Simulation summary

We ran DFT-r2SCAN on Al₂CaS₄ (space group Cccm) and found that its me* (DOS) is 1.0 m_0, its Nc at 300 K is 2.5e+19 cm^-3, its E_CB2 − E_CB1 is 0.36 eV, its hole effective mass mp* is 0.91 m_0, its density of states effective mass of holes is 2.2 m_0 and its effective density of states in the valence band at 300 K is 8.4e+19 cm^-3. We ran DFT-r2SCAN on BaSbO₂F (space group Cmcm) and found that its me* (DOS) is 2.3 m_0, its Nc at 300 K is 9e+19 cm^-3, its E_CB2 − E_CB1 is 1.10 eV, its hole effective mass mp* is 4.7 m_0, its density of states effective mass of holes is 8.0 m_0 and its effective density of states in the valence band at 300 K is 5.6e+20 cm^-3. We ran DFT-r2SCAN on Cu3TaTeSe3 (space group R3m) and found that its me* (DOS) is 2.6 m_0, its Nc at 300 K is 1.1e+20 cm^-3, its E_CB2 − E_CB1 is 0.44 eV, its hole effective mass mp* is 0.71 m_0, its density of states effective mass of holes is 1.1 m_0 and its effective density of states in the valence band at 300 K is 2.7e+19 cm^-3. We ran DFT-r2SCAN on HfNa₆F₁₂ (space group P1̄) and found that its me* (DOS) is 19 m_0, its Nc at 300 K is 2.1e+21 cm^-3, its separation between the lowest conduction band and the next one of the same spin is 0.41 eV, its density of states effective mass of holes is 23 m_0, its effective density of states in the valence band at 300 K is 2.8e+21 cm^-3 and its VB1–VB2 splitting in the spin channel of the VBM is 0.05 eV. We ran DFT-r2SCAN on Li₂BiCO₇P (space group P2₁) and found that its me* (DOS) is 5.9 m_0, its Nc at 300 K is 3.6e+20 cm^-3, its E_CB2 − E_CB1 is 0.00 eV, its hole effective mass mp* is 1.5 m_0, its density of states effective mass of holes is 7.4 m_0 and its effective density of states in the valence band at 300 K is 5.1e+20 cm^-3. We ran DFT-r2SCAN on Y₂SrF₈ (space group C2) and found that its me* (DOS) is 3.8 m_0, its Nc at 300 K is 1.9e+20 cm^-3, its E_CB2 − E_CB1 is 0.31 eV, its hole effective mass mp* is 4.2 m_0, its density of states effective mass of holes is 8.7 m_0 and its effective density of states in the valence band at 300 K is 6.4e+20 cm^-3. We ran r2SCAN+rVV10 on CsCdInAs2 (space group C2/m) and found that its me* (DOS) is 0.16 m_0, its Nc at 300 K is 1.5e+18 cm^-3, its E_CB2 − E_CB1 is 0.84 eV, its hole effective mass mp* is 0.66 m_0, its density of states effective mass of holes is 1.6 m_0 and its effective density of states in the valence band at 300 K is 5.3e+19 cm^-3. When NpAg₂O₄ (space group C2/m) is calculated with DFT-r2SCAN, the me* (DOS) is 11 m_0, the Nc at 300 K is 8.8e+20 cm^-3, the separation between the lowest conduction band and the next one of the same spin is 0.01 eV, the hole effective mass mp* is 4.8 m_0, the density of states effective mass of holes is 5.9 m_0 and the effective density of states in the valence band at 300 K is 3.6e+20 cm^-3. When C₄H₁₀Cl₂CuN₂O₄ (space group C2/c) is calculated with r2SCAN+rVV10, the me* (DOS) is 24 m_0, the Nc at 300 K is 2.9e+21 cm^-3, the separation between the lowest conduction band and the next one of the same spin is 0.00 eV, the hole effective mass mp* is 6.8 m_0, the density of states effective mass of holes is 5.1 m_0 and the effective density of states in the valence band at 300 K is 2.9e+20 cm^-3. When GdRb₃Br₆ (space group C2) is calculated with r2SCAN+rVV10, the me* (DOS) is 25 m_0, the Nc at 300 K is 3.1e+21 cm^-3, the separation between the lowest conduction band and the next one of the same spin is 0.05 eV, the energy offset to the CBM of the other spin channel is 1.10 eV, the hole effective mass mp* is 9.0 m_0 and the density of states effective mass of holes is 10 m_0. We ran r2SCAN+U on Ce₂KCl₄F₃ (space group Cmmm) and found that its me* (DOS) is 12 m_0, its Nc at 300 K is 9.9e+20 cm^-3, its separation between the lowest conduction band and the next one of the same spin is 0.00 eV, its energy offset to the CBM of the other spin channel is 0.83 eV, its density of states effective mass of holes is 22 m_0 and its effective density of states in the valence band at 300 K is 2.6e+21 cm^-3. When SnPb₄TeS₄ (space group R3m) is calculated with r2SCAN+rVV10, the me* (DOS) is 0.35 m_0, the Nc at 300 K is 5.2e+18 cm^-3, the E_CB2 − E_CB1 is 1.07 eV, the hole effective mass mp* is 0.15 m_0, the density of states effective mass of holes is 0.35 m_0 and the effective density of states in the valence band at 300 K is 5.1e+18 cm^-3. When RbNa2Ag3Sb2 (space group R-3m) is calculated with r2SCAN+rVV10, the me* (DOS) is 0.78 m_0, the Nc at 300 K is 1.7e+19 cm^-3, the E_CB2 − E_CB1 is 0.40 eV, the hole effective mass mp* is 0.41 m_0, the density of states effective mass of holes is 0.70 m_0 and the effective density of states in the valence band at 300 K is 1.5e+19 cm^-3. We ran r2SCAN+U on Co₃ZnCa₈Si₈O₂₈ (space group P4̄) and found that its me* (DOS) is 0.39 m_0, its Nc at 300 K is 6e+18 cm^-3, its separation between the lowest conduction band and the next one of the same spin is 0.56 eV, its energy offset to the CBM of the other spin channel is 0.02 eV, its hole effective mass mp* is 23 m_0 and its density of states effective mass of holes is 10 m_0. When In₂AuLiTe₄ (space group I4̄2m) is calculated with r2SCAN+rVV10, the me* (DOS) is 0.10 m_0, the Nc at 300 K is 8.4e+17 cm^-3, the E_CB2 − E_CB1 is 1.46 eV, the hole effective mass mp* is 0.52 m_0, the density of states effective mass of holes is 1.2 m_0 and the effective density of states in the valence band at 300 K is 3.3e+19 cm^-3. When ReO₂F₃ (space group P2₁/c) is calculated with r2SCAN+rVV10, the me* (DOS) is 31 m_0, the Nc at 300 K is 4.3e+21 cm^-3, the E_CB2 − E_CB1 is 0.00 eV, the hole effective mass mp* is 29 m_0, the density of states effective mass of holes is 19 m_0 and the effective density of states in the valence band at 300 K is 2.1e+21 cm^-3. We ran DFT-r2SCAN on pyrochlore Hf₂La₂O₇ and found that its me* (DOS) is 12 m_0, its Nc at 300 K is 9.9e+20 cm^-3, its E_CB2 − E_CB1 is 0.00 eV, its hole effective mass mp* is 1.5 m_0, its density of states effective mass of holes is 3.1 m_0 and its effective density of states in the valence band at 300 K is 1.4e+20 cm^-3. When Y3ONSe2 (space group C2/m) is calculated with DFT-r2SCAN, the me* (DOS) is 1.9 m_0, the Nc at 300 K is 6.4e+19 cm^-3, the E_CB2 − E_CB1 is 0.08 eV, the hole effective mass mp* is 1.2 m_0, the density of states effective mass of holes is 1.7 m_0 and the effective density of states in the valence band at 300 K is 5.7e+19 cm^-3. When TcNiTlF₆ (space group Imma) is calculated with r2SCAN+U, the me* (DOS) is 7.8 m_0, the Nc at 300 K is 5.5e+20 cm^-3, the separation between the lowest conduction band and the next one of the same spin is 0.05 eV, the hole effective mass mp* is 22 m_0, the density of states effective mass of holes is 16 m_0 and the effective density of states in the valence band at 300 K is 1.6e+21 cm^-3. When PbSr₃F₈ (space group I4/mmm) is calculated with DFT-r2SCAN, the me* (DOS) is 1.2 m_0, the Nc at 300 K is 3.4e+19 cm^-3, the E_CB2 − E_CB1 is 0.63 eV, the hole effective mass mp* is 3.3 m_0, the density of states effective mass of holes is 6.0 m_0 and the effective density of states in the valence band at 300 K is 3.7e+20 cm^-3. We ran r2SCAN+rVV10 on K₂Ge₂Se₅ (space group P2₁/m) and found that its me* (DOS) is 0.59 m_0, its Nc at 300 K is 1.1e+19 cm^-3, its E_CB2 − E_CB1 is 0.22 eV, its hole effective mass mp* is 2.6 m_0, its density of states effective mass of holes is 5.8 m_0 and its effective density of states in the valence band at 300 K is 3.5e+20 cm^-3. We ran DFT-r2SCAN on Pu₂Si₂O₇ (space group C2/m) and found that its me* (DOS) is 17 m_0, its Nc at 300 K is 1.7e+21 cm^-3, its separation between the lowest conduction band and the next one of the same spin is 0.05 eV, its density of states effective mass of holes is 34 m_0, its effective density of states in the valence band at 300 K is 5e+21 cm^-3 and its VB1–VB2 splitting in the spin channel of the VBM is 0.04 eV. We ran r2SCAN+rVV10 on AgSeS2O8 (space group C2/m) and found that its me* (DOS) is 8.3 m_0, its Nc at 300 K is 6e+20 cm^-3, its separation between the lowest conduction band and the next one of the same spin is 1.96 eV, its hole effective mass mp* is 2.6 m_0, its density of states effective mass of holes is 4.2 m_0 and its effective density of states in the valence band at 300 K is 2.1e+20 cm^-3. When Ag₂LiCsBr₄ (space group I222) is calculated with r2SCAN+rVV10, the me* (DOS) is 0.49 m_0, the Nc at 300 K is 8.6e+18 cm^-3, the E_CB2 − E_CB1 is 1.94 eV, the hole effective mass mp* is 0.79 m_0, the density of states effective mass of holes is 0.78 m_0 and the effective density of states in the valence band at 300 K is 1.7e+19 cm^-3. We ran DFT-r2SCAN on KBa2RhH8 (space group P-3m1) and found that its me* (DOS) is 4.0 m_0, its Nc at 300 K is 2e+20 cm^-3, its E_CB2 − E_CB1 is 1.01 eV, its hole effective mass mp* is 0.60 m_0, its density of states effective mass of holes is 0.57 m_0 and its effective density of states in the valence band at 300 K is 1.1e+19 cm^-3. When niocalite NbCa₇Si₄O₁₇F is calculated with DFT-r2SCAN, the me* (DOS) is 29 m_0, the Nc at 300 K is 3.8e+21 cm^-3, the E_CB2 − E_CB1 is 0.00 eV, the hole effective mass mp* is 5.8 m_0, the density of states effective mass of holes is 8.2 m_0 and the effective density of states in the valence band at 300 K is 5.9e+20 cm^-3. When AlCr (space group Fd3̄m) is calculated with DFT-r2SCAN, the me* (DOS) is 4.7 m_0, the Nc at 300 K is 2.5e+20 cm^-3, the separation between the lowest conduction band and the next one of the same spin is 1.05 eV, the hole effective mass mp* is 0.81 m_0, the density of states effective mass of holes is 7.2 m_0 and the effective density of states in the valence band at 300 K is 4.9e+20 cm^-3. When Ta₂Ca₂O₇ (space group Cmcm) is calculated with DFT-r2SCAN, the me* (DOS) is 0.85 m_0, the Nc at 300 K is 2e+19 cm^-3, the E_CB2 − E_CB1 is 0.36 eV, the hole effective mass mp* is 3.2 m_0, the density of states effective mass of holes is 7.6 m_0 and the effective density of states in the valence band at 300 K is 5.2e+20 cm^-3. We ran r2SCAN+rVV10 on C₁₃H₂₁ClO₄ (space group P1̄) and found that its me* (DOS) is 8.3 m_0, its Nc at 300 K is 6e+20 cm^-3, its E_CB2 − E_CB1 is 0.00 eV, its hole effective mass mp* is 15 m_0, its density of states effective mass of holes is 10 m_0 and its effective density of states in the valence band at 300 K is 8e+20 cm^-3. When HgSrBr₄ (space group I4₁/a) is calculated with r2SCAN+rVV10, the me* (DOS) is 0.37 m_0, the Nc at 300 K is 5.5e+18 cm^-3, the E_CB2 − E_CB1 is 1.12 eV, the hole effective mass mp* is 4.2 m_0, the density of states effective mass of holes is 11 m_0 and the effective density of states in the valence band at 300 K is 9.6e+20 cm^-3. We ran r2SCAN+rVV10 on Sn₂UK₃Se₆ (space group C2/m) and found that its me* (DOS) is 9.6 m_0, its Nc at 300 K is 7.4e+20 cm^-3, its separation between the lowest conduction band and the next one of the same spin is 0.00 eV, its hole effective mass mp* is 0.96 m_0, its density of states effective mass of holes is 2.4 m_0 and its effective density of states in the valence band at 300 K is 9.2e+19 cm^-3. When In₂KI₃ (space group I4/mmm) is calculated with r2SCAN+rVV10, the me* (DOS) is 1.0 m_0, the Nc at 300 K is 2.6e+19 cm^-3, the E_CB2 − E_CB1 is 0.10 eV, the hole effective mass mp* is 0.39 m_0, the density of states effective mass of holes is 1.3 m_0 and the effective density of states in the valence band at 300 K is 3.7e+19 cm^-3.